Computed values

Formula & Symmetry & Theory & Strong optical absorption onset E$_{onset}$ at 10 μm⁻¹ [eV] & R at 589 nm [%] & 589 nm refractive index & Absorption index k at 589 nm & 193 nm refractive index & Absorption index k at 193 nm \\
\hline
HfZrTiPtS$_8$ & P2/m & HSE06 & 1.918 & 36.97 & 3.953 & 0.745 & 2.131 & 1.729 \\
BaAl$_2$TiO$_6$ & R-3 & TASK & 4.463 & 8.358 & 1.813 & 0.000 & 1.839 & 0.344 \\